Simulation summary

Compound  Symmetry  Case  Theory  Remark  Result  experiment
Al3CrS6  R3, #146  -  DFT-r2SCAN  -  electron effective mass for density of states calculations 4.4 mₑ; effective DOS Nc (T = 300 K) 2.4e+20 per cm³; E(next same-spin CB) − E(lowest CB) 0.06 eV; hole mass 1.4 mₑ; valence band DOS mass 3.2 mₑ; effective density of states in the valence band at 300 K 1.4e+20 per cm³  -
Fe2Co3Pd5  P4/mmm  -  DFT-r2SCAN  -  volume per atom 13.2 Å³ per atom  -
GaF3  Pm-3m, #221  -  DFT-HSE06  -  calculated band-gap energy 7.10 eV  GaF3 (R-3c): band gap 9.8 eV
Ba4BiInO8  Cmmm, #65  positive charge carriers (holes)  r2SCAN+SOC  -  absolute Seebeck coefficient S(T = 600 K) at doping level N = 1e+18 cm⁻³ 745 μV K⁻¹; absolute Seebeck coefficient S(T = 600 K) at doping level N = 1e+19 cm⁻³ 547 μV K⁻¹; absolute Seebeck coefficient S(T = 600 K) at doping level N = 1e+20 cm⁻³ 350 μV K⁻¹; absolute Seebeck coefficient S(T = 600 K) at doping level N = 1e+21 cm⁻³ 162 μV K⁻¹  -
linarite (PbCu(SO4)(OH)2)  -  -  r2SCAN+rVV10  -  energy above the convex hull 10 meV/atom; crystal binding energy relative to isolated atoms 4.24 eV atom⁻¹; calculated density 5.44 g/cm³; E_form (SOC) -1.292 eV atom⁻¹  density 5.3 g/cm³ (linarite, specific gravity)
amorphous Ga5Ge28Si10Te29.1S27.9 (at.%)  -  -  DFT-HSE06  a learned potential made the glass  calculated band gap (tail states excluded) 1.883 eV  -
beta1-Ni3Si  -  single gallium impurity atom  DFT-r2SCAN  it replaces Si  solution energy E_sol at solute saturation 0.01 eV; change in volume on solute incorporation 2.5 Å³ per solute atom  -
Ta3V2Ga3  P63/mcm, #193  -  DFT-r2SCAN  -  average Ta Bader charge 0.59 e; average V Bader charge 0.74 e; average Ga Bader charge -1.08 e  -